Simulation summary

According to r²SCAN shifted to the HSE06 gap + spin-orbit coupling, Cs2Hg3I8·H2O (Cm) has a long-wavelength refractive index of 2.13, a high-frequency dielectric constant of 4.52, a refractive index n (λ = 589 nm) of 2.32, a long-wavelength refractive-index anisotropy of 0.131, a birefringence at a wavelength of 589 nm of 0.168 and a lowest photon energy with direct absorption coefficient α_dir ≥ 1 μm⁻¹ of 2.38 eV.
At the r²SCAN with HSE06 band edges level, La on Y's site in monoclinic Y2O3 (C2/m) (site 4i at 0.14 0 0.49) shows a FWHM at 300 K of the luminescence from electron capture by a centre of charge +1 of 0.67 eV.
According to r²SCAN+rVV10, cubic YPd3(111) on body-centered tetragonal In(101) has a W_sep of 2.38 J/m², a shortest nearest-neighbour distance across the interface of 2.72 angstrom and a Φ(YPd3) − Φ(In) of 0.18 eV.
According to r²SCAN+rVV10, CuHg2GaSe4 (I-42m) has an interband contribution to ε2 at 0.5 eV of 3.6, an interband contribution to ε2 at 0.75 eV of 3.2, an interband contribution to ε2 at 1 eV of 3.2, an interband contribution to ε2 at 1.25 eV of 3.3, an interband contribution to ε2 at 1.5 eV of 3.8 and an interband contribution to ε2 at 2 eV of 9.2.
At the r²SCAN level, Ra2LaIrO6 (Fm-3m) shows a density of states at the Fermi energy including spin-orbit interaction of 0.27 per eV per atom.
At the GGA-PBEsol level, In3Ga3N4As2 (P3m1) shows an elastic constant C44 of 22.78 GPa, a Poisson's ratio (Voigt–Reuss–Hill average) of 0.359, a longitudinal wave velocity of the polycrystalline aggregate of 4.812 km/s, a speed of sound (shear waves, polycrystal) of 2.260 km/s and a Debye temperature from elastic constants of 295.8 K.
According to r²SCAN shifted to the HSE06 gap + spin-orbit coupling, BiMgInBr6 (P-31c) has a calculated E_onset − Eg of 0.04 eV, a lowest photon energy with direct absorption coefficient α_dir ≥ 10 μm⁻¹ of 2.36 eV, a direct-transition absorption coefficient α(589 nm) of 0.00 per μm and a maximum theoretical PV efficiency for a 0.5-micrometer-thick absorber (direct absorption only) of 18.1 %.
At the r²SCAN level, a (2 1 0)-oriented FeSi-type RuSi surface (P2_13) shows a surface energy γ of 2.5 J/m².